DFT results

Task: estimate the r2SCAN and HSE06 result for Y3NiAlS7 (P6_3, no. 173) (remark: signs depend on the cell's orientation).
Answer: piezoelectric stress coefficient (e14) 0.01 C/m², piezoelectric stress coefficient (e15) 0.10 C/m², piezoelectric stress coefficient (e31) -0.07 C/m² and piezoelectric stress coefficient (e33) -0.88 C/m²

Q: What does r2SCAN give for Sr2YGaS5 (Cmc21) (remark: signs depend on the cell's orientation)?
A: The piezoelectric stress coefficient (e15) is 0.12 C/m², the piezoelectric stress coefficient (e24) is 0.00 C/m², the piezoelectric stress coefficient (e31) is 0.09 C/m², the piezoelectric stress coefficient (e32) is 0.23 C/m² and the piezoelectric stress coefficient (e33) is -0.09 C/m².

Task: estimate the r2SCAN+rVV10 and r2SCAN result for CuAlTe2 (I-42d) (remark: signs depend on the cell's orientation).
Answer: piezoelectric stress coefficient (e14) -0.03 C/m² and piezoelectric stress coefficient (e36) -0.02 C/m²

Task: estimate the r2SCAN result for Y6ZnSi2S14 (P3, no. 143) (remark: signs depend on the cell's orientation).
Answer: piezoelectric stress coefficient (e11) -0.04 C/m², piezoelectric stress coefficient (e14) 0.05 C/m², piezoelectric stress coefficient (e15) 0.22 C/m², piezoelectric stress coefficient (e22) -0.02 C/m², piezoelectric stress coefficient (e31) 0.47 C/m² and piezoelectric stress coefficient (e33) -2.15 C/m²

Q: What does r2SCAN+rVV10 and r2SCAN give for YAuTe2 (Cm, no. 8) (remark: signs depend on the cell's orientation)?
A: The piezoelectric stress coefficient (e31) is -0.16 C/m², the piezoelectric stress coefficient (e32) is -0.46 C/m², the piezoelectric stress coefficient (e33) is -0.74 C/m² and the piezoelectric stress coefficient (e35) is 0.28 C/m².

Q: What does r2SCAN+rVV10 and r2SCAN give for YAlSe3 (Pm, no. 6) (remark: signs depend on the cell's orientation)?
A: The piezoelectric stress coefficient (e31) is -0.07 C/m², the piezoelectric stress coefficient (e32) is 0.22 C/m², the piezoelectric stress coefficient (e33) is 0.16 C/m² and the piezoelectric stress coefficient (e35) is 0.05 C/m².

Q: What does PBEsol+U give for In2VO5 (Pna21) (remark: signs depend on the cell's orientation)?
A: The piezoelectric stress coefficient (e15) is 0.10 C/m², the piezoelectric stress coefficient (e24) is 0.17 C/m², the piezoelectric stress coefficient (e31) is -0.20 C/m², the piezoelectric stress coefficient (e32) is -0.27 C/m² and the piezoelectric stress coefficient (e33) is -0.19 C/m².

Task: estimate the r2SCAN+U and HSE06 result for BaFeTeO6 (P312) (remark: signs depend on the cell's orientation).
Answer: piezoelectric stress coefficient (e14) -0.09 C/m² and piezoelectric stress coefficient (e22) -0.52 C/m²